Calculated properties

NbCsSBr4 (100) (C2, no. 5) | band alignment (HSE06, as a correction to r2SCAN+rVV10) | HSE06 minimum band offset relative to rutile TiO2: -0.81 eV | HSE06 valence band offset E_v(rutile TiO2) − E_v(material): -0.81 eV | HSE06 electron injection barrier from rutile TiO2 at the most stable facet: 0.13 eV